[PET-OMat-S (machine-learned potential)] VSn2 in No. 70: arithmetic mean of the Voigt and Reuss shear moduli = 49.35 GPa, E_VRH = 124.6 GPa, Poisson's ratio (Voigt–Reuss–Hill average) = 0.262, longitudinal wave velocity of the polycrystalline aggregate = 4.433 km/s, v_t (polycrystal) = 2.517 km/s, Debye temperature derived from elastic moduli = 304.4 K
[DFT (r2SCAN)] CaMgSe2 in No. 123: wavenumber of the lowest-lying optical phonon at the Brillouin zone centre (negative if imaginary) = 81.28 cm⁻¹
[r2SCAN shifted to the HSE06 gap] La2SbS5Br in No. 62: long-wavelength refractive index = 2.76, electronic contribution to the dielectric constant = 7.64, optical constant n at 589 nm = 3.47, static electronic birefringence = 0.603, birefringence at 589 nm = 1.869, threshold energy for direct absorption of 1 per micrometer = 2.19 eV
[r2SCAN+rVV10] Ba2BiInS5 in No. 36: electron DOS mass m_de = 0.36 m₀, effective conduction band density of states (300 K) = 5.4e+18 cm⁻³, energy of the next conduction band above the lowest one = 0.34 eV, effective mass (holes) = 1.0 m₀, density-of-states mass m_d* for holes = 1.6 m₀, N_V (300 K) = 5.2e+19 cm⁻³
[r2SCAN+U] K2CuPt2O6 in No. 12: EFG V_zz (K) = -4.71 ×10²¹ V/m², K-site field-gradient asymmetry parameter = 0.11, magnitude of e²qQ/h at the K site = 6.87 MHz, frequency of the uppermost K NQR line = 3.44 MHz, EFG V_zz (Cu) = 23.3 ×10²¹ V/m², Cu-site field-gradient asymmetry parameter = 0.20
[PBE0] cubic Sc2O3, nearest-neighbor F_O–N_O pair (remark: the host may rearrange around F_O–N_O(+5)): binding energy (F_O⁺ + N_O⁴⁺ → (F_O–N_O)⁵⁺, positive if bound) = -0.98 eV
[DFT (r2SCAN)] CaLaPt4 in No. 216: bulk modulus B_0 = 152 GPa
[DFT (r2SCAN)] monazite-type CaSO4: electron effective mass = 0.53 m₀
[a learned potential] amorphous Si87Sc13 oxide: mass density = 2.323 g/cm^3, atomic density = 67.039 atoms/nm³, average coordination number of the cations = 4.139
[r2SCAN+U+rVV10] Rb2MoOBr5 in No. 107: electron effective mass = 5.20 m₀
[r2SCAN+U] Sr6YMn0.5Sc0.5(BO3)6 in No. 2, chemically disordered alloy: volume per atom = 12.4 Å3/atom
[DFT (r2SCAN)] Sr2CaAu4Al3 in No. 115: lightness in the CIE L*a*b* color space = 85, CIELAB a* = 1, yellowness (b*) = 5, metric chroma C*_ab = 5
[HSE06+BSE] RbKSc2S4 in No. 187: E_b^exc of the direct-exciton ground state = 0.590 eV, E_opt (first bright exciton) = 3.070 eV, RI at 589 nm (incl. excitons) = 2.614
[DFT (r2SCAN)] Ta3C2N in P63/mmc, (20-23) surface: surface energy γ = 2.72 J/m²
[DFT (r2SCAN)] InZr4Te8 in R-3m: volume per atom = 34.5 Å3/atom
[r2SCAN shifted to the HSE06 gap] LiBaEuO3 in No. 63: n_a(589 nm) = 1.95, b-axis refractive index at 589 nm = 1.87, real part of the refractive index for E ∥ c at 589 nm = 1.88
[hybrid DFT (HSE06)] IrAsTe in No. 31, +1% isotropic strain within the (100) plane: calculated minimum vertical band gap = 1.976 eV, ΔE vs. the undeformed cell = 3.807 meV per atom, mean in-plane normal stress in the tension-positive convention = 2.938 GPa
[r2SCAN + SOC] SrLaCuSe3 in No. 11: valence-band spin splitting = 0.00 meV, spin-splitting coefficient α_VB = 0.00 eV Å, CB spin splitting = 0.00 meV, spin-splitting coefficient α for conduction electrons = 0.00 eV Å
[optB88-vdW] ScIn2Al in No. 123, cell parameters taken from YIn2Al (remark: without LO-TO splitting): maximum zone-center phonon frequency (no LO-TO splitting) = 170 cm⁻¹
[DFT (r2SCAN)] Ag5Au6 in C2/m: Ag 4d PDOS per atom integrated over occupied states = 9.9, occupied Ag 4d band center relative to the Fermi level = -4.54 eV, Au 5d PDOS per atom integrated over occupied states = 9.8, occupied Au 5d band center relative to the Fermi level = -4.10 eV
[r2SCAN+U] NiMn3Sn2(PO4)6 in No. 1: formation energy per atom = -2.18 eV per atom
[DFT (r2SCAN)] Hf2Rh3Al in No. 164: intensity reflection coefficient at 450 nm = 39 %, intensity reflection coefficient at 550 nm = 40 %, intensity reflection coefficient at 633 nm = 45 %, intensity reflection coefficient at 650 nm = 45 %
[DFT (r2SCAN)] Zr2RhIrGe2 in No. 26: mean Bader atomic volume of zirconium = 13.8 Å^3, mean Bader atomic volume of rhodium = 18.7 Å^3, mean Bader atomic volume of iridium = 21.4 Å^3, mean Bader atomic volume of germanium = 16.3 Å^3
[MACE-MPA-0 (machine-learned potential)] YAgPb2S4 in No. 10: Debye temperature derived from elastic moduli = 208.4 K